DFT results

Compound & Space group & System & Functional & Remark & Result & observed \\
\hline
orthorhombic Ti$_{3}$Mn & No. 71 & - & r2SCAN+DMFT at 600 K with a fixed double counting & - & magnetic ions' share of the states at the poorer edge of the gap by DMFT, taken as 0 if there is no gap or a wide band sets it 0.00 %; electronic heat capacity coefficient by DMFT 6.52 mJ/(mol K²) & - \\
tetragonal CdCu$_{4}$S$_{5}$ & No. 82 & lattice fixed to that of MnCu$_{4}$S$_{5}$ & PBEsol+DMFT & - & electronic heat capacity coefficient γ 16.47 mJ/(mol K²) & - \\
D022 vanadium trialuminide (VAl3) & No. 139 & biaxial ε$_{∥}$ = +2%, (110) plane & PBEsol+DMFT & - & electronic heat capacity coefficient γ 3.260 mJ/(mol K²) & - \\
tetragonal CaNi$_{4}$In$_{2}$ & No. 140 & - & r²SCAN & - & energy above hull 51 meV/atom; cohesive energy 3.85 eV/atom; states at Fermi level 0.70 per eV per atom; unenhanced Sommerfeld coefficient 11.55 mJ/(mol K²); density 7.30 g/cm³ & - \\
tetragonal Sc$_{2}$RuIr & No. 123 & - & PET-OMAD-S (machine-learned potential) & - & lowest optical phonon at the zone centre (negative if imaginary) 127.0 cm⁻¹; mean linear thermal expansion coefficient at 300 K 8.964 10⁻⁶/K; thermal expansion coefficient across the c axis at 300 K 8.973 10⁻⁶/K; thermal expansion coefficient along the c axis at 300 K 8.948 10⁻⁶/K; mean Grüneisen parameter at 300 K 1.698; heat capacity at constant pressure at 300 K 94.16 J/(mol K) & - \\
a-Si$_{26.8}$Al$_{8.5}$O$_{61.5}$N$_{3.2}$ & - & - & r2SCAN+rVV10 & a learned potential made the glass & vibrational entropy at 300 K 1.66 k_B per atom; zero-point energy 102 meV/atom & - \\
rhombohedral Fe$_{3}$Sn$_{2}$ & No. 166 & biaxial ε$_{∥}$ = -1.5%, (0001) plane & PBEsol+DMFT & - & electronic heat capacity coefficient γ 117.30 mJ/(mol K²) & - \\
cubic Er$_{3}$Ir$_{4}$Ge$_{13}$ & No. 223 & - & r²SCAN & - & energy above hull 63 meV/atom; states at Fermi level 0.33 per eV per atom; unenhanced Sommerfeld coefficient 15.6 mJ/(mol K²); density 10.26 g/cm³ & - \\
ScRu5Ga4 & P4/mmm & - & r²SCAN & - & energy above hull 70 meV/atom; cohesive energy 5.05 eV/atom; states at Fermi level 0.90 per eV per atom; unenhanced Sommerfeld coefficient 21.2 mJ/(mol K²); density 9.79 g/cm³ & - \\
rhombohedral NiAuAg$_{2}$ & No. 160 & - & PBEsol+DMFT & - & electronic heat capacity coefficient γ 12.744 mJ/(mol K²) & - \\
amorphous antimony-selenium (45 at.% Sb and 55 at.% Se) & - & - & r2SCAN+rVV10 & a learned potential made the glass & vibrational entropy at 300 K 5.50 k_B per atom; zero-point energy 21.2 meV/atom & - \\
tetragonal ZrRuSn & No. 129 & - & r²SCAN & - & energy above hull 80 meV/atom; cohesive energy 5.64 eV/atom; states at Fermi level 0.28 per eV per atom; unenhanced Sommerfeld coefficient 1.95 mJ/(mol K²); density 8.43 g/cm³; formation energy with spin-orbit coupling -0.556 eV/atom & - \\
tetragonal CoPt$_{4}$Ni$_{3}$ & No. 139 & pressure: 3 GPa & PBEsol+DMFT & - & electronic heat capacity coefficient γ 68.112 mJ/(mol K²) & - \\
TlGaSnSe3 & Cmcm & - & r2SCAN+rVV10 & - & energy above hull 76 meV/atom; cohesive energy 3.36 eV/atom; states at Fermi level 0.008 per eV per atom; unenhanced Sommerfeld coefficient 0.114 mJ/(mol K²); density 6.25 g/cm³; formation energy with spin-orbit coupling -0.505 eV/atom & - \\
rhombohedral Ni$_{3}$Cu$_{2}$Ge$_{2}$ & No. 166 & - & r²SCAN & - & energy above hull 64 meV/atom; cohesive energy 4.34 eV/atom; states at Fermi level 0.44 per eV per atom; unenhanced Sommerfeld coefficient 7.21 mJ/(mol K²); density 8.80 g/cm³ & - \\
monoclinic Ni$_{3}$AsP & No. 14 & - & r²SCAN & - & energy above hull 75 meV/atom; cohesive energy 4.40 eV/atom; states at Fermi level 0.38 per eV per atom; unenhanced Sommerfeld coefficient 4.45 mJ/(mol K²); density 7.41 g/cm³ & - \\
CaCr2Se4 & P2/m & - & r²SCAN & - & vibrational entropy (50 K) 19.6 J/(mol K); vibrational entropy (100 K) 72.1 J/(mol K); vibrational entropy (200 K) 164.5 J/(mol K); vibrational entropy (298 K) 228.2 J/(mol K); vibrational entropy (600 K) 345.8 J/(mol K); vibrational entropy (1000 K) 434.0 J/(mol K) & - \\
triclinic CsVSSe$_{2}$ & No. 2 & - & PBEsol+DMFT & - & electronic heat capacity coefficient γ 25.270 mJ/(mol K²) & - \\
orthorhombic Ba$_{2}$BN$_{2}$F & No. 62 & - & r²SCAN & - & isochoric heat capacity (50 K) 37.2 J/(mol K); isochoric heat capacity (100 K) 75.6 J/(mol K); isochoric heat capacity (200 K) 106.8 J/(mol K); isochoric heat capacity (298 K) 119.4 J/(mol K); isochoric heat capacity (600 K) 136.2 J/(mol K); isochoric heat capacity (1000 K) 143.4 J/(mol K) & - \\
Sm3NiSi2 & Pnma & - & r²SCAN & - & states at Fermi level 0.40 per eV per atom; unenhanced Sommerfeld coefficient 5.70 mJ/(mol K²); density 6.76 g/cm³; net moment without 4f moments 0.95 μB per formula unit & - \\
tetragonal MgZr$_{3}$Mn$_{2}$ & No. 123 & - & r²SCAN & - & energy above hull 86 meV/atom; cohesive energy 4.21 eV/atom; states at Fermi level 0.72 per eV per atom; unenhanced Sommerfeld coefficient 10.14 mJ/(mol K²); density 5.54 g/cm³ & - \\
trigonal RuAl$_{3}$Co$_{2}$ & No. 156 & - & PBEsol+DMFT & - & electronic heat capacity coefficient γ 49.062 mJ/(mol K²) & - \\
triclinic Mg$_{2}$Ru$_{7}$O$_{18}$ & No. 2 & - & r²SCAN & - & energy above hull 122 meV/atom; cohesive energy 4.95 eV/atom; states at Fermi level 0.13 per eV per atom; unenhanced Sommerfeld coefficient 8.4 mJ/(mol K²); density 5.60 g/cm³ & - \\
B20 cobalt monosilicide (CoSi) & No. 198 & - & PBEsol+DMFT & - & electronic heat capacity coefficient γ 0.998 mJ/(mol K²) & Sommerfeld coefficient 1.3 mJ/(mol K²) \\